Simulation summary

Calculations on C5H12CdCl3N (space group Cc, no. 9) with r²SCAN+rVV10 yield a dE_g/dP of 72.7 meV/GPa, a calculated derivative of the band gap with respect to ln V of -1.26 eV, a calculated a_V (lowest direct gap) of -1.26 eV and a bulk modulus of elasticity of 17.3 GPa.